## Be1 Cd4 Te5 (space group Imm2, No. 44)
r²SCAN results
total magnetic moment: 0.00 μB/formula unit

## B4 Mn1 Sm1 (space group Cmmm, No. 65)
r²SCAN results
remark: 4f moments left out
total magnetic moment: 0.00 μB/formula unit

## Co1 Cu1 Ni3 Pt3 (space group C2, No. 5)
r²SCAN results
remark: another spin order may be lower
total magnetic moment: 5.57 μB/formula unit

## Lu1 O32 Sn4 Sr23 (space group Cmmm, No. 65)
r2SCANh results
total magnetic moment: 0.00 μB/formula unit

## S8 Sb2 Sc2 Sn1 (space group C2/m, No. 12)
HSE06+D3 results
total magnetic moment: 0.00 μB/formula unit

## MnFePdNi (space group Pmmm)
GGA-PBE results
remark: another spin order may be lower
total magnetic moment: 7.40 μB/formula unit

## Hf7 Mg16 O32 Tc1 (space group C2/m, No. 12)
HSEsol results
remark: the magnetic order is undecided
total magnetic moment: 3.00 μB/formula unit

## Co1 Ir2 Pd3 (space group R32, No. 155)
GGA-PBEsol results
remark: another spin order may be lower
total magnetic moment: 2.67 μB/formula unit

## La2 O2 S1 (space group Amm2, No. 38)
r²SCAN results
total magnetic moment: 0.00 μB/formula unit

## NiOsIr2 (space group I4/mmm)
r²SCAN results
total magnetic moment: 0.00 μB/formula unit

## V5GeSi2 (space group I4/mcm)
GGA-PBEsol results
total magnetic moment: 0.00 μB/formula unit

## H1 K1 N3 (space group P1, No. 1)
HSEsol results
total magnetic moment: 0.00 μB/formula unit

## B1 Ce1 Pt2 (space group P6222, No. 180)
GGA-PBE results
total magnetic moment: 0.85 μB/formula unit

## Ni5 Pd1 (space group P-62m, No. 189)
r²SCAN results
remark: another spin order may be lower
total magnetic moment: 3.95 μB/formula unit

## β-Sn-type InSb
r²SCAN results
total magnetic moment: 0.00 μB/formula unit

## B1 F4 Li1 (space group Cmcm, No. 63)
r2SCAN0 results
total magnetic moment: 0.00 μB/formula unit

## As1 O4 P1 (space group Pnma, No. 62)
r2SCAN+rVV10 results
total magnetic moment: 0.00 μB/formula unit

## FeGe2 (space group I4/mcm)
GGA-PBEsol results
remark: other calculations of this phase find no net moment
total magnetic moment: 1.05 μB/formula unit

## Yb2LuO2(BO3) (space group P2/m)
r²SCAN results
total magnetic moment: 0.11 μB/formula unit

## O3 Ti2 (space group Immm, No. 71)
r2SCAN+U results
total magnetic moment: 0.00 μB/formula unit

## B5 Mo6 (space group Amm2, No. 38)
GGA-PBEsol results
total magnetic moment: 0.00 μB/formula unit

## Ir2 O6 Ru1 (space group P42/mnm, No. 136)
r²SCAN results
total magnetic moment: 0.26 μB/formula unit

## Ge1 O1 Sc1 (space group P4/nmm, No. 129)
r²SCAN results
total magnetic moment: 0.00 μB/formula unit

## Bi2 Li1 O6 Ru1 (space group R3, No. 146)
HISS results
remark: not the ground state
total magnetic moment: 3.0 μB/formula unit

## Al2 B6 Fe1 (space group C2/m, No. 12)
r²SCAN results
remark: another spin order may be lower
total magnetic moment: 2.50 μB/formula unit

## O6 Sr2 Ta1 Y1 (space group I4/m, No. 87)
r²SCAN results
total magnetic moment: 0.00 μB/formula unit

## Co1 Fe2 Zr3 (space group P4/mmm, No. 123)
r²SCAN results
total magnetic moment: 2.33 μB/formula unit

## Al5 Lu3 O12 (space group Ia-3d, No. 230)
r2SCAN0 results
total magnetic moment: 0.00 μB/formula unit

## Ir1 Mn3 (space group Pm-3m, No. 221)
r²SCAN results
total magnetic moment: 12.62 μB/formula unit

## Mn1 O6 Sc2 Ti1 (space group R3, No. 146)
r2SCAN+rVV10 results
remark: other calculations of this phase find no net moment
total magnetic moment: 5.0 μB/formula unit

## Al2 Ni4 O25 Ti9 (space group P21, No. 4)
r2SCAN+U results
total magnetic moment: 0.00 μB/formula unit

## Co1 Ru1 Se4 (space group P21/c, No. 14)
r²SCAN results
total magnetic moment: 1.00 μB/formula unit